## monoclinic OsRuRh8 in P2/m, #10, -1% biaxial strain in the (100) plane
GGA-PBEsol results
remark: doubtful: the average over energy may be far from the value at the Fermi level itself, and can even change the other way
density of states N(E) averaged over approximately EF ± 0.2 eV: 1.125 states/eV per atom

## monoclinic La3Ga4Al2 in C2/m, #12
r²SCAN results
R at λ = 450 nm: 48 %
R at λ = 550 nm: 45 %
R at λ = 633 nm: 45 %
R at λ = 650 nm: 46 %

## Y2AgAuS4 in Pm
HISS results
direction-averaged hole mass mh (harmonic mean): 0.524 m0
highest Gamma-point phonon wavenumber of the calculated cell: 342.1 cm⁻¹

## Hf3SiO8 in P-43m
r2SCAN shifted to the HSE06 gap results
E_onset (direct absorption, α = 10/μm): 7.23 eV
direct optical absorption coefficient α at λ = 589 nm: 0.00 per μm
maximum theoretical PV efficiency for a 0.5-micrometer-thick absorber (direct absorption only): 0.0 %